{"compound": "Ba2 Na3 O6 U1", "space_group": "C2/m, No. 12", "method": "r²SCAN+U", "hull distance [meV atom⁻¹]": 42, "D_calc [g/cm^3]": 5.48}
{"compound": "Ta4 Ti5", "space_group": "I4/mmm, No. 139", "method": "DFT-LDA", "electronic density of states near the Fermi level (within about 0.2 eV) [states/eV per atom]": 1.895}